Simulation summary

- MoCoAl4 (#166): PBE unit cell volume (hexagonal axes) 297.4 Å³, number of formula units Z 3
- InB7N8 (#38): rev-vdW-DF2 unit cell volume (Z = 2) 320.5 Å³
- Nb6TiPt (#200): PBEsol unit cell volume (Z = 1) 137.4 Å³
- Y4CN2 (#166): r²SCAN+rVV10 unit cell volume (hexagonal axes, 21 atoms) 381.1 Å³, volume per atom 18.15 Å³
- SnTe (Pnma): PBEsol unit cell volume (8 atoms) 241.0 Å³
- Cu4TiS4 (#121): PBE unit cell volume (18 atoms) 319.1 Å³, volume per atom 17.73 Å³
- MnAl3Ge (#25): r2SCAN unit cell volume 328.4 Å³, number of formula units Z 4
- Zr2Se2S (#12): r2SCAN unit cell volume 445.0 Å³, number of atoms in the cell 20, volume per atom 22.25 Å³
- Sr2ZrO2Te2 (#139): r2SCAN unit cell volume 327.0 Å³, number of formula units Z 2
- InGaAlAs3 (#156): PBE unit cell volume (Z = 1) 153.5 Å³
- Ca2Gd2O5 (P63/mmc): r2SCAN unit cell volume (18 atoms) 301.1 Å³
- B4N3As (Amm2): r2SCAN unit cell volume 125.1 Å³, number of atoms in the cell 16